DFT results

With PBEsol, we obtain for La2S3 [P-3m1] a conventional cell volume of 127.8 Å³ and a number of atoms in the cell of 5.